Computed values

| Compound | Symmetry | Method | Result |
|---|---|---|---|
| NaRaIrH₆ | F4̄3m | r²SCAN+rVV10+SOC | unit cell volume (36 atoms) 495.8 Å³; volume per atom 13.77 Å³ |
| Sn₂GeSi | Pm | MACE-MPA-0 (machine-learned potential) | cell volume 451.0 Å³; number of formula units Z 4 |
| TbB₃O₆ | P1 | DFT (r2SCAN) | conventional cell volume 113.6 Å³; number of formula units Z 1; volume per atom 11.36 Å³ |
| 4H-Ge | - | DFT (r2SCAN) | unit cell volume 182.5 Å³; number of atoms in the cell 8 |
| CsLiCu₂Br₄ | I222 | MACE-MPA-0+D3(BJ) (machine-learned potential) | unit cell volume 501.2 Å³; number of formula units Z 2 |
| ZnHgS₂ | P4̄m2 | DFT-PBEsol | volume of the conventional unit cell 88.62 Å³; number of formula units Z 1 |
| cotunnite (PbCl2) | Pnma | revPBE+D3 | unit-cell volume 313.9 Å³; number of atoms in the cell 12; volume per atom 26.16 Å³ |
| SrCa₃Au₄ | P3m1 | DFT (r2SCAN) | volume of the unit cell 244.6 Å³; number of formula units Z 1 |
| MgHgTe2 | P-4m2 | DFT-PBEsol | cell volume 135.6 Å³; number of formula units Z 1 |
| Ca₂(O₂)F₂ | C2/m | DFT (r2SCAN) | cell volume V 156.6 Å³; number of atoms in the cell 12 |
| KGaO₂ | I4̄2d | mBEEF | cell volume 248.6 Å³; number of atoms in the cell 16; volume per atom 15.54 Å³ |
| YbZrS₂F₂ | P4mm | SevenNet-0 (machine-learned potential) | volume of the conventional unit cell (Z = 1) 91.29 Å³ |
| zinc-blende GaBi | - | rSCAN | unit cell volume (8 atoms) 257.5 Å³ |
| InS | Pnnm | hybrid DFT (HSE06) | unit cell volume 203.3 Å³; number of formula units Z 4 |
| Tl6SeI4 | P4/mnc | OFR2 | volume of the conventional unit cell 802.3 Å³; number of formula units Z 2; volume per atom 36.47 Å³ |
| wurtzite CdSe | P63mc | PBE+D3 | volume of the unit cell 115.2 Å³; number of atoms in the cell 4 |